WC run on ordered RbLi₂P₀.₅Sb₀.₅ (space group Pmm2, orthorhombic) finished: calculated band-gap energy = 0.6 eV
r2SCAN+U+rVV10 run on MnAl₂I₆Br₂ (space group C2/m, monoclinic) finished: calculated band-gap energy = 3.3 eV
r2SCAN+U run on LaMnCrO6 (space group P-31c) finished: Cr 3d orbital occupancy per atom = 3.8, DOS-weighted average of E − E_VBM over occupied Cr 3d states = -3.80 eV, O 2p orbital occupancy per atom = 4.8, DOS-weighted average of E − E_VBM over occupied O 2p states = -2.92 eV
r²SCAN run on CaIn (space group Pm3̄m, cubic) finished: calculated band-gap energy = 0.0 eV
r²SCAN run on TaAu₃ (space group Pmmn, orthorhombic) finished: Ta 5d contribution to N(E_F) in states per eV per Ta atom = 0.84, Au 5d contribution to N(E_F) in states per eV per Au atom = 0.078
r2SCAN+rVV10 with HSE06 band edges run on film of cubic AlSb (110) on tetragonal CuGaTe₂ (110) finished: VBM of the film relative to the substrate = 0.04 eV, CBM of the film relative to the substrate = 0.40 eV
r2SCAN+D3(BJ) run on RbNaMgO₂ (space group C2/c, monoclinic), at a pressure of 15 GPa finished: mean high-frequency relative permittivity = 2.881, static refractive index n(0) averaged over directions = 1.697
r²SCAN run on Sc₆C₂PS₃ (space group C2/m, monoclinic) finished: average Bader volume of Sc = 10.1 Å^3, average Bader volume of C = 18.8 Å^3, average Bader volume of P = 24.9 Å^3, average Bader volume of S = 24.2 Å^3
G0W0+BSE run on BaPtWO₆ (space group P312, trigonal) finished: energy of the first bright exciton = 3.161 eV, refractive index at 589 nm including excitonic effects = 2.281
r²SCAN run on LaY₂Rh (space group Cmcm, orthorhombic) finished: local magnetic moment on La = 0.07 μ_B, local magnetic moment on Y = 0.10 μ_B
r²SCAN run on Mg₄PdCu₃ (space group P4/mmm, tetragonal) finished: nearest-neighbour bond length d(Mg–Cu) = 2.71 angstrom, nearest-neighbour bond length d(Mg–Pd) = 2.72 angstrom
r2SCAN+rVV10 with HSE06 band edges run on Ba₂BiInSe₅ (space group Cmc2₁, orthorhombic), N on the Se site, 4a position with (x, y, z) = (0, 0.04, 0.63) (remark: further charges may be stable) finished: transition level ε(0/1-) measured from the VBM = 0.32 eV, transition level ε(0/1-) measured down from the CBM = 1.46 eV
r²SCAN run on La₁₅GdO₂₄ (space group C2, monoclinic), 600 K finished: lattice heat conductivity = 3.2 W/m·K, κ_lat without phonon-isotope scattering = 3.2 W/m·K, lattice thermal conductivity at a crystallite size of 100 nm = 2.4 W/m·K, lattice contribution to the thermal diffusivity = 1.5 mm²/s, constant-volume volumetric heat capacity ρc_v = 2.19 MJ/(m³ K), specific-heat-weighted anharmonic phonon linewidth in percent of frequency = 5.2
r2SCAN+rVV10 with HSE06 band edges run on GeSi₂As₃ (space group C2/m, monoclinic), C on the As site, most favourable growth environment for this defect, position 4i, (x, y, z) = (0.33, 0, 0.33) finished: defect formation enthalpy with the Fermi energy at midgap = 2.00 eV
r2SCAN+rVV10 run on C₁₄H₁₂ClNO₃ (space group P1̄, triclinic) finished: average Bader volume of C = 9.3 Å^3, average Bader volume of H = 5.8 Å^3, average Bader volume of O = 16.4 Å^3, average Bader volume of N = 13.8 Å^3, average Bader volume of Cl = 30.2 Å^3
r²SCAN run on Y2Sc4Ge3O2 (space group I4/mmm) finished: N(E_F) = 0.47 per eV per atom
r²SCAN run on ordered Hf₂.₅Zr₀.₅Ru₂ (space group P4/mmm, tetragonal) finished: L* = 77, redness (a*) = 0.00, color parameter b* = 4, C*_ab = 4
LDA run on AlBP₂ (space group P3m1, trigonal) finished: calculated E_g^dir = 1.308 eV
r2SCAN shifted to the HSE06 gap run on Zr₂NiPdSn₂ (space group Pm, monoclinic) finished: calculated optical absorption onset relative to E_g = 0.72 eV, E_onset (direct absorption, α = 10/μm) = 1.46 eV, 589 nm absorption coefficient due to k-conserving transitions = 44 per μm, η_max of an ideal 0.5 μm thick solar cell (direct transitions only) = 6.5 %
r2SCAN shifted to the HSE06 gap run on Li₆O(PO₄)Cl (space group F4̄3m, cubic) finished: E_onset (direct absorption, α = 10/μm) = 8.33 eV, 589 nm absorption coefficient due to k-conserving transitions = 0.00 per μm, η_max of an ideal 0.5 μm thick solar cell (direct transitions only) = 0.0 %
r²SCAN run on infinite-layer SrCuO₂ (space group P4/mmm, tetragonal), Se on the Cu site, 1 out of 8 finished: lattice parameter a = 3.931 angstrom, length of lattice vector c = 3.453 angstrom, ⟨d_NN⟩ (dopant site, 4-fold coordination) = 2.041 angstrom, relative change in volume per atom = 1.484 %
r²SCAN run on Ni5SiB (space group P4/mmm) finished: Si-site V_zz = -0.41 ×10²¹ V/m², EFG asymmetry (Si) = 0.00, B-site V_zz = 0.25 ×10²¹ V/m², EFG asymmetry (B) = 0.00, abs(C_Q) for B = 0.249 MHz, highest-frequency B NQR line = 0.124 MHz
PBEsol run on NiZrO₃ (space group R3̄, rhombohedral), (101̄0) in-plane biaxial strain of +1.5%, no out-of-plane cell relaxation finished: min. optical phonon freq. at Γ (imag. as negative) = 157.8 1/cm
r²SCAN run on HfPdPt₆ (space group P4/mmm, tetragonal) (remark: metallic, and in good metals electrons carry most of the heat) finished: B/G ratio = 2.81, longitudinal acoustic velocity = 4.35 km/s, transverse acoustic velocity = 2.14 km/s, average acoustic velocity = 2.40 km/s, Debye temperature (Θ_D) = 286 K, κ_L,min = 0.77 W/m·K